Simulation summary

Task: estimate the r2SCAN + spin-orbit coupling result for ordered Hg0.5Zn0.5Te [Cm] (remark: The undoped crystal's own electrons and holes change the coefficient by 10 μV/K or more up to 10¹⁸ per cm³ at 600 K and up to 10¹⁹ at 900 K, and the second set's often at heavier doping and lower temperature too. Those values, of which some even have their sign reversed, hang on the gap, and on giving electrons and holes the same relaxation time. r2SCAN usually makes a gap too narrow. HSE06 gives these bands a gap of 0.72 eV).
Answer: intrinsic σ/τ at 300 K 0.0016 ×10¹⁸ per Ω m s, intrinsic σ/τ at 600 K 0.10 ×10¹⁸ per Ω m s and intrinsic σ/τ at 900 K 0.48 ×10¹⁸ per Ω m s

Q: What does r²SCAN give for SrMg2RhZn [P4/mmm]?
A: The formation enthalpy is -0.3 eV atom⁻¹.

Task: estimate the r²SCAN result for Zn2Sn2AsP3 [C2].
Answer: Zn root mean square displacement (1D RMSD) at 0 K 0.047 angstrom, Sn root mean square displacement (1D RMSD) at 0 K 0.038 angstrom, As root mean square displacement (1D RMSD) at 0 K 0.041 angstrom and P root mean square displacement (1D RMSD) at 0 K 0.049 angstrom

Task: estimate the vdW-DF-cx result for CCrMoSi2Y2 [Cm].
Answer: DOS near E_F (about ±0.4 eV) 0.422 states/eV per atom

Q: What does HSE06 + spin-orbit coupling give for conduction electrons in GaLi [Fd-3m]?
A: The maximum PF/τ at 300 K is 20 ×10¹⁰ W/(m K² s), the maximum PF/τ at 600 K is 59 ×10¹⁰ W/(m K² s) and the maximum PF/τ at 900 K is 89 ×10¹⁰ W/(m K² s).

Q: What does r²SCAN give for LaMgScZn [P4mm]?
A: The per-atom electron population of the occupied La(5d) states is 2.8, the normalized first moment of the occupied La 5d projected density of states about E_F is -1.28 eV, the per-atom electron population of the occupied La(4f) states is 0.1, the normalized first moment of the occupied La 4f projected density of states about E_F is -0.79 eV, the per-atom electron population of the occupied Sc(3d) states is 2.1 and the normalized first moment of the occupied Sc 3d projected density of states about E_F is -1.19 eV.

Q: What does r²SCAN give for ordered ScSe0.8S0.2 [I4/m]?
A: The g(E_F) is 0.38 per eV per atom.

Task: estimate the r2SCAN on a learned potential's paths result for diffusion of interstitial B in B7Ho3Re [Cmcm] (path: the easiest).
Answer: E_mig 0.04 eV